Computed values

Task: estimate the r²SCAN result for CaHfO3 (space group #99).
Answer: bulk modulus (K) 140 GPa